Calculated properties

We ran r2SCAN meta-GGA on VGa12Al6 (R-3) and found that its unit cell volume (hexagonal axes) is 1007 Å³, its number of formula units Z is 3 and its volume per atom is 17.67 Å³.

When Li3TlTeSe2 (P4/mmm) is calculated with revPBE, the unit cell volume (7 atoms) is 199.2 Å³.

When RbSm(CO3)2 (C2/c) is calculated with r2SCAN meta-GGA, the unit cell volume is 563.6 Å³ and the number of formula units Z is 4.

When Li6LaPd2 (P4/mmm) is calculated with r2SCAN meta-GGA, the unit cell volume is 176.9 Å³, the number of formula units Z is 1 and the volume per atom is 19.66 Å³.

When Hf2RuGe2 (P4/mbm) is calculated with r2SCAN meta-GGA, the cell volume (Z = 2) is 170.1 Å³.

We ran r²SCAN+rVV10 on Li3ThSnAs3 (R-3m) and found that its volume of the unit cell (hexagonal axes) is 1059 Å³ and its number of formula units Z is 6.

When GaAl3SbAs3 (P3m1) is calculated with DFT (PBEsol), the volume of the conventional unit cell is 195.4 Å³, the number of formula units Z is 1 and the volume per atom is 24.42 Å³.

When Sr3Nb5O15 (C2/m) is calculated with r2SCAN meta-GGA, the conventional cell volume (Z = 2) is 627.4 Å³.

We ran DFT (PBEsol) on LiAsSe2 (C2/m) and found that its unit-cell volume is 328.5 Å³ and its number of formula units Z is 4.

When Cu3AuF8 (P-1) is calculated with r²SCAN+U, the unit cell volume is 158.6 Å³ and the number of formula units Z is 1.

When LaThMo2O7 (Imma) is calculated with r²SCAN+U, the unit cell volume is 601.5 Å³ and the number of formula units Z is 4.

We ran r2SCAN meta-GGA on YO2 (Amm2) and found that its cell volume V is 152.7 Å³ and its number of formula units Z is 4.

We ran r2SCAN meta-GGA on Sr2Mg2P3 (C2/m) and found that its conventional cell volume is 672.0 Å³, its number of atoms in the cell is 28 and its volume per atom is 24.00 Å³.

When GeTi3O8 (Cmmm) is calculated with rev-vdW-DF2, the conventional cell volume (24 atoms) is 248.4 Å³.

We ran vdW-DF3-opt2 on CaSbS2F (P4/nmm) and found that its unit cell volume is 202.7 Å³, its number of atoms in the cell is 10 and its volume per atom is 20.27 Å³.

We ran rev-vdW-DF2 on tungstenite (tungsten disulphide) (P6_3/mmc) and found that its volume of the unit cell (6 atoms) is 108.0 Å³.